Simulation summary

With LDA, we obtain for Ni3Pt5Si4 (I-42m) (ordering with I-42m symmetry, 42% of pairs unlike) (remark: doubtful: it includes the strain energy of another functional's geometry) a relative energy vs. the I-42m ordering with 75% heteroatomic pairs of 18.36 meV per atom.